Simulation summary

| Compound | Symmetry | Theory | Result |
|---|---|---|---|
| La2MoO6 | P-31m | vdW-DF-C09 | cell volume V (9 atoms) 130.5 Å³ |
| TaPd6Sn | P4/mmm | BEEF-vdW | cell volume V 130.9 Å³; number of atoms in the cell 8 |